crystal; space group; case; theory; remark; result
AlGaP2O8; C2; -; r2SCAN meta-GGA; -; total (electronic + ionic) dielectric constant 4.3
K2Na4Be2O5; P42/mnm; free carriers (electrons); HSE06 + spin-orbit coupling; -; "thermopower S with 1e+18 carriers/cm³ at 600 K -480 μV K⁻¹; thermopower S with 1e+19 carriers/cm³ at 600 K -285 μV K⁻¹; thermopower S with 1e+20 carriers/cm³ at 600 K -115 μV K⁻¹"
Li3YBi2S6; C2/m; -; r2SCAN meta-GGA; -; "EFG tensor eigenvalue V_zz for Y -0.26 ×10²¹ V/m²; EFG asymmetry (Y) 0.20; EFG tensor eigenvalue V_zz for Bi 1.68 ×10²¹ V/m²; EFG asymmetry (Bi) 0.41; Bi quadrupolar coupling magnitude 17.1 MHz; maximum bismuth nuclear quadrupole resonance (NQR) frequency 2.81 MHz"
ilmenite-type LiNbO3; R-3; +1.5% uniaxial strain along [1-100]; HSE06 hybrid DFT; -; average lateral strain -0.423 %
BiInS2; R-3m; -; HSE06 + spin-orbit coupling; -; "carrier concentration n = p in the undoped material at room temperature 2.8e+21 cm^-3; carrier concentration n = p in the undoped material at 600 K 2.8e+21 cm^-3; carrier concentration n = p in the undoped material at 900 K 2.9e+21 cm^-3"
C12H24CaCl2N6O7; C2; -; r²SCAN+rVV10; -; "hull distance 126 meV per atom; energy of cohesion 4.50 eV/atom; density ρ 1.60 g/cm^3"
SrAu2Te2; P-3m1; -; r²SCAN+rVV10; -; "1D u_rms(Sr) at 0 K 0.046 Å; 1D u_rms(Au) at 0 K 0.043 Å; 1D u_rms(Te) at 0 K 0.043 Å"
AgAuAl2Te4; I-4; evaluated at temperature T = 300 K; r²SCAN+rVV10; -; "upper cut-off frequency enclosing 50% of the integrated spectral thermal conductivity κ(ω) for 100 nm grains 36 cm⁻¹; upper cut-off frequency enclosing 90% of the integrated spectral thermal conductivity κ(ω) for 100 nm grains 92 cm⁻¹"
Ni3InSnSe2; R-3m; -; r2SCAN meta-GGA; -; K_0 82 GPa
KInTe2; I4/mcm; -; r²SCAN+rVV10; -; calculated E_gap 1.30 eV
RbAsS2; Cc; -; HSE06 hybrid DFT; -; "length of lattice vector a 13.57 Å; lattice parameter b 6.701 Å; c lattice constant 6.240 Å; density ρ 2.778 g/cm^3; average nearest-neighbor distance 2.463 Å; angle β between the conventional lattice vectors a and c 108.9 deg"
ZnInGaO4; R3m; -; r²SCANh; -; total (electronic + ionic) dielectric constant 10.2
GeSiS4; I-4; -; GLLB-SC; -; CBM effective mass 1.00 m_e
CaYMgIn; F-43m; -; r2SCAN meta-GGA; -; "L* (CIELAB colour) 79; CIELAB a* 3; CIELAB yellow-blue coordinate b* -2; metric chroma C*_ab 4"
InGa2Te3; C2/m; -; Boltzmann equation in r²SCAN+rVV10; -; "fractional contribution of intermode tunnelling to κ_ph at room temperature from the phonon Boltzmann equation in r2SCAN 1.00 %; r2SCAN Boltzmann-transport lattice thermal conductivity anisotropy (highest/lowest direction) at room temperature 8.16; lattice contribution to the thermal conductivity along the least conducting axis at room temperature, calculated by solving the BTE with the r²SCAN functional 0.93 W/(m·K); average relative linewidth ⟨Γ/ω⟩ at room temperature from the r2SCAN phonon Boltzmann equation 0.90 %; average lattice thermal conductivity at room temperature from the Boltzmann transport equation with r2SCAN 3.93 W/(m·K)"
MgZr2ScRu2; I4mm; -; GGA-PBEsol; -; V/N 18.3 Å3/atom
UOBr3; C2/m; -; r²SCAN+rVV10; -; "U–O nearest-neighbor distance 2.14 Å; U–Br nearest-neighbor distance 2.64 Å"
AgInTeSe; Cc; -; r²SCAN+rVV10 shifted to the HSE06 gap; -; "calculated energy difference ΔE (absorption onset minus band gap) 0.13 eV; direct-transition absorption onset at α = 10 × 10⁴ cm⁻¹ 2.16 eV; direct absorption coefficient at 589 nm 9.1 per μm; ideal solar conversion efficiency of a 0.5 micron thick PV cell without phonon-assisted absorption 27.5 %"
AgAuZn; P-6m2; -; r2SCAN meta-GGA; -; "interband ε_2 at 3 eV 3.6; interband ε_2 at 5 eV 4.0"
Sr6Ge2NF; Fm-3m; -; r²SCAN+rVV10; -; energy offset between the first and second valence bands 0.00 eV
Fe5Co6Ge(100) slab; Immm; -; r2SCAN meta-GGA; -; E_surf 2.45 J m-2
Li3AgTe; P63/m; -; SevenNet-l3i5 (machine-learned potential); -; E_f -0.51 eV/atom
film of Ru(0001) (P63/mmc) on AcCl3(11-20) (P63/m); -; -; r²SCAN+rVV10; this method failed a lab check: work of separation; work of separation 0.47 J m-2
SrNbF7; P21/m; -; r2SCAN meta-GGA; -; "average self-force constant of Sr 96 N/m; average self-force constant of Nb 698 N/m; average self-force constant of F 143 N/m"
P42/mnm TiO2(110) on F-43m InP(110); -; -; r²SCAN+rVV10 with HSE06 band edges; -; "valence band offset (film relative to the substrate) -1.67 eV; conduction band offset (film relative to the substrate) 0.324 eV"
PdPt5Sb2; Pbam; -; r2SCAN meta-GGA; -; "Sb quadrupolar coupling magnitude 103 MHz; maximum antimony nuclear quadrupole resonance (NQR) frequency 29.2 MHz"
a-SiO2-ZnO (molar ratio 95:5); -; -; r²SCAN+rVV10; a learned potential made the glass; "Cahill-Pohl minimum thermal conductivity at room temperature 0.99 W/(m·K); Cahill-Pohl minimum thermal conductivity at high temperature 1.1 W/(m·K); longitudinal speed of sound 5.51 km s⁻¹; v_T 3.35 km s⁻¹"
Pd8P2Te; C2/m; -; r2SCAN meta-GGA; -; ρλ product along the least favorable axis 23.4 ×10⁻¹⁶ Ω m²
Y15WAu16; Fm-3m; -; r2SCAN meta-GGA; -; "density ρ 10.70 g/cm^3; E_compound − E_competing phases 141 meV per atom; energy of cohesion 4.68 eV/atom; DOS(E_F) 0.45 per eV per atom"
Na3CaMnN3; C2/m; -; r2SCAN meta-GGA; -; "shear modulus μ 14 GPa; elastic modulus (E) 37 GPa"
Ti4Sn2O9; C2; -; r2SCAN meta-GGA; -; "largest site-resolved magnetic moment 0.47 Bohr magnetons; magnetic polarization J 0.11 T"
La4Co2Pd; I-42d; -; r2SCAN meta-GGA; -; g(E_F) 0.30 per eV per atom